Task: estimate the r2SCAN result for CdAgAsO₄ (space group Fdd2).
Answer: hull distance 0.0 meV atom⁻¹, cohesive energy E_c 3.78 eV per atom and crystal density 6.25 g/cm^3

Q: What does PBEsol give for CoMoW₂ (space group R3̄m)?
A: The volume per atom is 14.5 A^3/atom.

Q: What does r2SCAN give for CaZnGaAl2 (space group I4mm)?
A: The electron occupation of the 3d subshell per zinc atom is 9.9, the Zn 3d-band center vs. E_F (occupied states) is -7.92 eV, the electron occupation of the 4s subshell per gallium atom is 1.2, the Ga 4s-band center vs. E_F (occupied states) is -6.89 eV, the electron occupation of the 4p subshell per gallium atom is 2.9 and the Ga 4p-band center vs. E_F (occupied states) is -2.98 eV.

Q: What does PET-OMat-S (machine-learned potential) give for AlCu₂Ti₃ (space group P4/mmm)?
A: The lowest ω_opt(Γ) (< 0 if imaginary) is 107.6 1/cm.

Q: What does r2SCAN give for SrGeB₂O₆ (space group R3̄) (at 300 K)?
A: The frequency at 50% cumulative lattice thermal conductivity is 72 1/cm and the frequency at 90% cumulative lattice thermal conductivity is 198 1/cm.

Task: estimate the r2SCAN result for Ca₂CmNbO₆ (space group Pc).
Answer: per-atom curium 6d orbital population (occupied states) 1.2, centre of the filled Cm 6d band with respect to the valence band maximum -2.81 eV, per-atom curium 5f orbital population (occupied states) 7.1, centre of the filled Cm 5f band with respect to the valence band maximum -0.68 eV, electron occupation of the 4d subshell per niobium atom 2.5 and centroid of the occupied Nb 4d PDOS (E_VBM = 0) -3.81 eV

Q: What does r²SCAN+DMFT at 600 K give for NiAgO₃ (space group Cmmm) (double counting: following, bands: r2scan, kelvin: 600)?
A: The proportion of states on the magnetic ions at the poorer edge of the DMFT band gap, defined as 0 if the gap is absent or set by a broad band is 0.00 %.

Task: estimate the r²SCAN+SOC result for ZrCu₂TeS₂ (space group C2/m) (remark: The undoped crystal's own electrons and holes change the coefficient by 10 μV/K or more up to 10¹⁹ per cm³ at 600 K and up to 10¹⁹ at 900 K, and the second set's often at heavier doping and lower temperature too. Those values hang on the gap, and on giving electrons and holes the same relaxation time. r2SCAN usually makes a gap too narrow. HSE06 gives these bands a gap of 0.65 eV).
Answer: number density of carriers of each sign without doping at 300 K 1.2e+17 cm⁻³, number density of carriers of each sign without doping at 600 K 4e+18 cm⁻³ and number density of carriers of each sign without doping at 900 K 1.7e+19 cm⁻³